First-principles data

With r2SCAN, we obtain for Cu2ZnSnTe3Se in P1 a volume of the conventional unit cell (Z = 1) of 217.6 Å³. With r2SCAN, we obtain for NaMg2Au in Fm-3m a volume of the conventional unit cell (16 atoms) of 310.7 Å³. Calculations on 4H-BaRuO3 with SevenNet-l3i5 (machine-learned potential) yield a cell volume of 282.2 Å³ and a number of formula units Z of 4. With PET-MAD-S 1.6 (machine-learned potential), we obtain for CsAlH4 in Cmc2_1 a unit cell volume (24 atoms) of 394.4 Å³. With SCAN, we obtain for TaTi2Al6 in C222 a cell volume of 296.1 Å³ and a number of formula units Z of 2. With r2SCAN+rVV10, we obtain for TlSbTeO6 in Imma a cell volume (Z = 4) of 521.6 Å³. Calculations on ZnBe2N2 in I-4m2 with r2SCAN yield a conventional cell volume (Z = 8) of 351.2 Å³ and a volume per atom of 8.780 Å³. Calculations on TiO2 in P6_222 with rigid-ion Morse (force field) yield a unit-cell volume of 172.7 Å³ and a number of atoms in the cell of 9. With r2SCAN, we obtain for LiAl(TeO3)2 in P2_1 a volume of the unit cell (Z = 2) of 261.0 Å³ and a volume per atom of 13.05 Å³. Calculations on W2Ru2Cu3Ni in Fmmm with PBEsol yield a unit cell volume (Z = 4) of 411.1 Å³ and a volume per atom of 12.85 Å³. With r2SCAN, we obtain for CsRbZnS in F-43m a volume of the conventional unit cell of 555.5 Å³ and a number of atoms in the cell of 16. Calculations on LaTaO4 in P21 with r2SCAN yield a cell volume (Z = 4) of 329.0 Å³ and a volume per atom of 13.71 Å³. With optPBE-vdW, we obtain for Sc2Ti4O11 in C2/m a conventional cell volume (34 atoms) of 413.5 Å³. With SevenNet-0 (machine-learned potential), we obtain for Ta2Si in I4/mcm a unit cell volume of 195.5 Å³ and a number of atoms in the cell of 12. With PBEsol, we obtain for AgInSb in R3m (remark: doubtful: it relaxed to a cell whose proportions differ from the given one's by over 8%) a unit cell volume (hexagonal axes, Z = 3) of 204.3 Å³ and a volume per atom of 22.70 Å³. Calculations on Sr2Zn4InGa3 in P-4m2 with r2SCAN yield a unit cell volume of 210.1 Å³ and a number of formula units Z of 1. Calculations on Zr3Te4 in R-3m with rVV10 yield a unit-cell volume (hexagonal axes, Z = 3) of 606.2 Å³ and a volume per atom of 28.87 Å³. Calculations on Sr2AlGa3S4Se4 in Pm with r2SCAN yield a cell volume of 357.6 Å³, a number of formula units Z of 1 and a volume per atom of 25.55 Å³. Calculations on CuHgPCl in P2/m with r2SCAN+rVV10 yield a cell volume of 332.0 Å³ and a number of formula units Z of 4. With PBE, we obtain for ScSr2VO6 in P4/mmm a unit cell volume of 127.5 Å³ and a number of atoms in the cell of 10. With PET-OMat-S (machine-learned potential), we obtain for BaMnSb2 in I4/mmm a unit cell volume (Z = 4) of 488.6 Å³ and a volume per atom of 30.54 Å³. With r2SCAN, we obtain for RbBr2 in I4/mmm a volume of the conventional unit cell (12 atoms) of 487.1 Å³. Calculations on CsTl2InBr4 in P2/m with PBEsol yield a unit cell volume (Z = 1) of 301.3 Å³. Calculations on PdCu4 in P4_2/m with r2SCAN yield a unit cell volume of 244.4 Å³ and a number of formula units Z of 4.